{"formula": "ZrTaSiN", "sg": "R3m", "xc": "LDA", "cell volume (hexagonal axes) [Å³]": 169.3, "number of atoms in the cell": 12}
{"formula": "BaIr2As2", "sg": "I4/mmm", "xc": "vdW-DF3-opt2", "cell volume [Å³]": 213.9, "number of formula units Z": 2}
{"formula": "GaPSe4", "sg": "P-42c", "xc": "LDA", "remark": "doubtful: it relaxed to a cell whose proportions differ from the given one's by over 8%", "cell volume [Å³]": 312.1, "number of atoms in the cell": 12}
{"formula": "Ag2In2SeS3", "sg": "Pm", "xc": "HSE", "cell volume [Å³]": 210.8, "number of formula units Z": 1, "volume per atom [Å³]": 26.34}